Computed values

Compound  Space group  Functional  Result
orthorhombic V2C  -  r²SCAN  partial DOS of V 3d states at E_F per eV and V atom 0.64; partial DOS of C 2p states at E_F per eV and C atom 0.036
Cs2AgAuCl6  Fm-3m  r²SCAN+rVV10  partial DOS of Ag 4d states at E_F per eV and Ag atom 0.23; partial DOS of Au 5d states at E_F per eV and Au atom 0.65; partial DOS of Cl 3p states at E_F per eV and Cl atom 0.22